Task: estimate the DFT (PBEsol) result for HfTiNb2Si8 [P2].
Answer: unit cell volume 174.8 Å³ and number of formula units Z 1